First-principles data

Q: What does GGA-PBE give for orthorhombic Nb$_2$IrB$_2$ (Cmmm)?
A: The volume of the conventional unit cell (10 atoms) is 120.8 Å³.